Nb2Ni (I4/mcm) was studied in HSE06 hybrid DFT, where its compression modulus equals 209 GPa.
Within HSE06 + spin-orbit coupling, conduction-band electrons in Ca2SnTe3 (Immm) is found to have a Seebeck coefficient at 900 K and a carrier concentration of 1e+18 cm⁻³ of -642 uV/K, a Seebeck coefficient at 900 K and a carrier concentration of 1e+19 cm⁻³ of -444 uV/K, a Seebeck coefficient at 900 K and a carrier concentration of 1e+20 cm⁻³ of -249 uV/K and a Seebeck coefficient at 900 K and a carrier concentration of 1e+21 cm⁻³ of -61 uV/K.
Within optB88-vdW, CoSn2 (Fm-3m) (+1% biaxial strain in the (001) plane) is found to have a calculated energy gap of 0.00 eV.
Sc5ZrAl3 (P63/mcm) was studied in r2SCAN meta-GGA, where its average net Bader charge per Sc atom equals 1.23 e, its average net Bader charge per Zr atom equals 0.47 e and its average net Bader charge per Al atom equals -2.21 e.